Simulation summary

According to r2SCAN, ordered ZnTe<sub>0.125</sub>Se<sub>0.875</sub> (space group #216) has a unit cell volume (64 atoms) of 1501 Å³ and a volume per atom of 23.45 Å³.

According to r2SCAN, MnBe<sub>8</sub>Si<sub>7</sub>As<sub>12</sub>P<sub>4</sub> (space group #1) has a conventional cell volume of 590.1 Å³, a number of formula units Z of 1 and a volume per atom of 18.44 Å³.

According to HSE06, YMnRuSi<sub>2</sub> (space group #119) has a volume of the conventional unit cell of 164.2 Å³ and a number of formula units Z of 2.

According to r2SCAN+D4, SbOCl (antimonyl chloride) (space group #62) has a conventional cell volume of 267.0 Å³ and a number of formula units Z of 4.

At the r2SCAN level, LiInNb<sub>3</sub>Cl<sub>9</sub> (space group #2) shows a unit cell volume of 654.9 Å³, a number of atoms in the cell of 28 and a volume per atom of 23.39 Å³.

At the SevenNet-l3i5 (machine-learned potential) level, MoGaOF2 (space group P4/mmm) shows a cell volume V of 78.46 Å³ and a number of atoms in the cell of 5.

At the PBEsol level, Ru2Co (space group P-62m) shows a unit cell volume (6 atoms) of 73.78 Å³ and a volume per atom of 12.30 Å³.

At the PBEsol+D3(BJ) level, wurtzite aluminum nitride (space group #186) shows a volume of the unit cell (4 atoms) of 41.42 Å³.

At the r2SCAN level, HgMoO<sub>4</sub> (mercury(II) molybdate) (space group #15) shows a unit cell volume (Z = 4) of 330.7 Å³.

According to SevenNet-l3i5 (machine-learned potential), La<sub>4</sub>NiPt<sub>3</sub>Sn<sub>2</sub> (space group #8) (remark: doubtful: it relaxed to a cell whose proportions differ from the given one's by over 8%) has a unit cell volume (20 atoms) of 496.0 Å³.

According to LDA, Ir2PdNiSiGe3 (space group Pm) has a cell volume of 115.8 Å³ and a number of atoms in the cell of 8.

At the r2SCAN+U level, Sr<sub>2</sub>GeVO<sub>6</sub> (space group #139) shows a cell volume (20 atoms) of 225.6 Å³ and a volume per atom of 11.28 Å³.

At the r2SCAN level, Ag<sub>4</sub>CdGe<sub>2</sub>S<sub>7</sub> (space group #9) shows a cell volume V (56 atoms) of 1269 Å³ and a volume per atom of 22.66 Å³.

At the r2SCAN level, Ag<sub>5</sub>Zn<sub>4</sub>Ga<sub>2</sub> (space group #12) shows a unit cell volume (Z = 2) of 350.0 Å³ and a volume per atom of 15.91 Å³.

At the r2SCAN level, GdCuS<sub>2</sub> (space group #14) shows a unit cell volume of 303.0 Å³, a number of atoms in the cell of 16 and a volume per atom of 18.94 Å³.

According to PBEsol, CdGePAs (space group #24) has a cell volume (Z = 4) of 375.6 Å³.